Computed values

Within HSE06 + spin-orbit coupling, holes in the valence band of RbBe2BO3F2 in R-3c is found to have a S (300 K, doping 1e+18 cm⁻³) of 712 μV/K, a S (300 K, doping 1e+19 cm⁻³) of 514 μV/K, a S (300 K, doping 1e+20 cm⁻³) of 317 μV/K and a S (300 K, doping 1e+21 cm⁻³) of 128 μV/K.
Within r2SCAN with HSE06 band edges, K on Ba's site in Ba2SrSeO6 in Fm-3m (in the growth that favours it most) (remark: further charges may be stable) is found to have a formation energy with the Fermi level at midgap of 0.29 eV.
Within GGA-PBEsol, Zn4SSe2Te in I-42m (-2% uniaxial strain along [001]) is found to have a min. optical phonon freq. at Γ (imag. as negative) of 66.11 cm-1.
Y2S3 in P21/m was studied in r2SCAN shifted to the HSE06 gap, where its calculated excess of the optical onset over the energy gap equals 0.61 eV, its threshold energy for direct absorption of 10 per micrometer equals 3.73 eV, its direct absorption coefficient at 589 nm equals 0.010 per μm and its maximum theoretical PV efficiency for a 0.5-micrometer-thick absorber (direct absorption only) equals 8.3 %.
Within HSE, MnRb2SbF6 in I4/mmm is found to have a magnitude of the largest Mn magnetic moment within atomic spheres of 4.16 μ_B and a magnitude of the largest Sb magnetic moment within atomic spheres of 0.17 μ_B.
In2La4O in I4/mmm was studied in r2SCAN+rVV10, where its ρ_calc equals 6.37 g/cm³, its energy above the lowest-energy combination of other phases equals 99 meV per atom, its cohesive energy E_c equals 4.83 eV atom⁻¹ and its density of states at the Fermi level equals 0.46 per eV per atom.
Ni2TiSi2 in I4/mmm was studied in r²SCAN, where its density of states within about 0.4 eV of the Fermi energy equals 0.653 states/eV per atom.
Within r²SCAN, the Mg 2p core level of Bi2MgHfO6 in P21/c (reference: magnesium, in space group 194) is found to have a binding energy with respect to the top of the valence band of 48.35 eV, a core-level shift (CLS) of -1.15 eV, an initial-state CLS of -3.12 eV and a screening correction to the initial-state core-level shift of 1.97 eV.
VMn2Tl3F9 in P-3m1 was studied in r2SCAN+U, where its electron occupation of the 3d subshell per vanadium atom equals 3.4, its mean energy of the filled vanadium 3d states measured from the valence band edge equals -0.68 eV, its electron occupation of the 2p subshell per fluorine atom equals 5.7 and its mean energy of the filled fluorine 2p states measured from the valence band edge equals -6.06 eV.
Within r2SCAN+U, CrWMoO6 in P-31c is found to have an electron occupation of the 2p subshell per oxygen atom of 4.9 and a mean energy of the filled oxygen 2p states measured from the valence band edge of -4.27 eV.
Within r²SCAN, Pt6RhMn in P4/mmm is found to have a mean atoms-in-molecules (AIM) basin volume for Mn of 9.6 Å³, a mean atoms-in-molecules (AIM) basin volume for Rh of 13.4 Å³ and a mean atoms-in-molecules (AIM) basin volume for Pt of 16.2 Å³.
Within r²SCAN, Mn2BaGe2 in I4/mmm is found to have a density of electronic states at ε_F of 0.18 per eV per atom.
Within r²SCAN, Fe2ZrSiP in I4mm is found to have a paramagnetic Curie temperature θ_p of -303 K.
AlFeIr2 in P4/mmm was studied in r²SCAN, where its resistivity × MFP, worst axis equals 31.9 ×10⁻¹⁶ Ω m² and its transport spin polarisation equals 22 %.
CsCl-type BaTe (3 GPa) was studied in r2SCAN+D3(BJ), where its calculated direct gap E_g,dir equals 1.267 eV.
Within GGA-PBEsol, Mg2Ge2PBi3 in C2 (under +2.25% shear between [001] and [010]) is found to have a min. optical phonon freq. at Γ (imag. as negative) of 19.34 cm-1.
Sn3RbSb3 in Pnma (temperature: 300) was studied in Boltzmann equation in PET-MAD, on a structure that the potential relaxed and DFT didn't, where its relative coherence contribution to the lattice thermal conductivity at 300 K (BTE, machine-learned potential) equals 7.81 %, its four-phonon scattering rate normalized to the total rate for heat-carrying phonons at 300 K (BTE with MLP force constants) equals 13.7 %, its κ-weighted median phonon MFP (MLIP, BTE, 300 K) equals 14.5 nm, its aa component of the lattice thermal conductivity tensor at 300 K (phonon Boltzmann equation, ML interatomic potential) equals 0.49 W/(m·K), its lattice contribution to the thermal conductivity along b at 300 K (Boltzmann transport, ML interatomic potential) equals 1.79 W/(m·K) and its lattice thermal conductivity along [001] at 300 K obtained by solving the BTE with MLIP force constants equals 0.33 W/(m·K).
Within r²SCAN, PdGeTe in Pca21 is found to have a C44 of 33.4 GPa, a C55 of 43.0 GPa and a C66 of 33.3 GPa.
Within r²SCAN, HfCs2F6 in P-3m1 (at the lattice parameters of Fr2HfF6) is found to have a min. optical phonon freq. at Γ (imag. as negative) of 46.10 cm-1, an orientationally averaged electronic relative permittivity ε_r,∞ of 2.162, an isotropically averaged refractive index n(λ → ∞) of 1.470 and a birefringence n_∥ − n_⊥ relative to the optic axis of -0.023.
Sn6Co4Ca in I-42m was studied in r²SCAN, where its G equals 61.0 GPa, its tensile modulus equals 154 GPa, its Poisson ratio equals 0.26, its ρ_calc equals 7.92 g/cm³, its bulk modulus of elasticity equals 107 GPa and its A^U equals 0.48.
Pd4Mg4Ca3 in Immm was studied in r²SCAN, where its V_zz at the Mg nucleus equals -0.52 ×10²¹ V/m², its electric field gradient asymmetry η at the magnesium nucleus equals 0.32, its magnitude of C_Q(Mg) equals 2.48 MHz and its highest pure quadrupole resonance frequency of magnesium equals 0.731 MHz.
Within r²SCAN, In6AuGe2 in P-62m is found to have a C11 of 67.5 GPa, a C12 of 62.7 GPa, a C13 of 44.8 GPa, a C33 of 70.9 GPa and a C44 of 16.6 GPa.
GeRuS in Pmn21 (at 300 K) was studied in r²SCAN, where its lattice contribution to the thermal conductivity parallel to a equals 24 W/(m·K), its phonon thermal conductivity along b equals 18 W/(m·K) and its phonon thermal conductivity parallel to c equals 17 W/(m·K).
Within r²SCAN, Mg4HgS5 in R3m is found to have a phonon contribution to the Helmholtz free energy (T = 50 K) of 41 meV per atom, a phonon contribution to the Helmholtz free energy (T = 100 K) of 38 meV per atom, a phonon contribution to the Helmholtz free energy (T = 200 K) of 22 meV per atom, a phonon contribution to the Helmholtz free energy (T = 600 K) of -123 meV per atom and a phonon contribution to the Helmholtz free energy (T = 1000 K) of -340 meV per atom.